- SrReO3 in C2/m: MACE-MPA-0 (machine-learned potential) unit cell volume 319.8 Å³, number of formula units Z 4
- dirubidium sulfide (Rb2S) in Pbcm: DFT (r2SCAN) volume of the unit cell 457.0 Å³, number of formula units Z 4
- In2ScLaO6 in P-6m2: DFT (r2SCAN) conventional cell volume (Z = 1) 147.0 Å³
- Mg10TlIn in C2: DFT (PBE) unit-cell volume 555.6 Å³, number of formula units Z 2, volume per atom 23.15 Å³
- C2H3CuN4 in P21/c: r2SCAN+rVV10 unit cell volume 361.6 Å³, number of formula units Z 4
- SiGe in Cm: DFT (PBEsol) unit cell volume (16 atoms) 340.5 Å³
- PdAlSi in F-43m: DFT (r2SCAN) unit-cell volume (12 atoms) 193.8 Å³
- AgAuBr4 in C2/c: HSE06+D3(BJ) volume of the conventional unit cell 649.2 Å³, number of atoms in the cell 24
- NbRe3 in P42/mmc: hybrid DFT (HSE06) volume of the unit cell (8 atoms) 122.7 Å³, volume per atom 15.34 Å³
- Ba2YAlO5 in P21/c: DFT (r2SCAN) cell volume (Z = 4) 579.2 Å³
- Ag2ZnGeTe4 in I-4: hybrid DFT (HSE06) cell volume V (16 atoms) 492.5 Å³
- NbPdGe in P4/nmm: PET-MAD-S 1.6 (machine-learned potential) cell volume 99.89 Å³, number of formula units Z 2
- RhPt2Sn in P4/mmm: r2SCAN+SOC conventional cell volume (4 atoms) 63.30 Å³, volume per atom 15.83 Å³
- Pb2Se3 in C2/m: rev-vdW-DF2 cell volume V 300.3 Å³, number of formula units Z 2, volume per atom 30.03 Å³
- GaYN2 in P-4m2: PET-OMat-S (machine-learned potential) cell volume 59.81 Å³, number of atoms in the cell 4
- CsOsSn4 in I4/mcm: DFT (PBE) cell volume V (24 atoms) 789.1 Å³
- B5NP2As2 in R3m: DFT (PBE) volume of the conventional unit cell (hexagonal axes, Z = 3) 346.5 Å³
- CaZrZnGa in F-43m: TPSS unit cell volume 326.1 Å³, number of formula units Z 4
- AlB2-type calcium disilicide in P6/mmm: PBE+D3(BJ) unit-cell volume (Z = 1) 58.98 Å³
- Na2SnNb3O9 in P3c1: DFT (r2SCAN) unit-cell volume 374.1 Å³, number of formula units Z 2
- copper germanium sulphide (Cu2GeS3) in Cmc21: hybrid DFT (HSE06) conventional cell volume (24 atoms) 448.3 Å³, volume per atom 18.68 Å³
- tellurium (Te) in Pm-3m: HISS unit cell volume (1 atom) 31.28 Å³
- BiInO3 in Pna21: DFT (r2SCAN) unit-cell volume (Z = 4) 283.0 Å³
- Sr2OI2 in Ibam: r2SCAN+rVV10 volume of the conventional unit cell (Z = 4) 627.6 Å³
- ZnO in P3m1: hybrid DFT (HSE06) unit cell volume 238.7 Å³, number of formula units Z 10
- Sr2FeH6 in Fm-3m: MACE-MPA-0 (machine-learned potential) volume of the conventional unit cell 408.3 Å³, number of formula units Z 4
- AuCoS2 in P63/mmc: DFT (PBEsol) cell volume V (Z = 2) 130.0 Å³, volume per atom 16.24 Å³
- Nb3S in Pm-3n: hybrid DFT (HSE06) volume of the conventional unit cell (8 atoms) 126.9 Å³
- beta-NaFeO2-type magnesium silicon nitride: DFT (r2SCAN) unit cell volume (16 atoms) 169.6 Å³
- Sc3PdC in I4/mcm: MACE-MPA-0 (machine-learned potential) cell volume V (20 atoms) 354.7 Å³, volume per atom 17.73 Å³
- cubic perovskite barium metatitanate: PBEsol+U unit cell volume (5 atoms) 64.13 Å³
- RbGaSbH in P3m1: WC unit cell volume 102.6 Å³, number of formula units Z 1, volume per atom 25.66 Å³